monoclinic HfO2 [P21/c], La on Hf's site | HSE06 (remark: the host may rearrange around La_Hf(+1)) | net spin moment at charge +1: 2 μB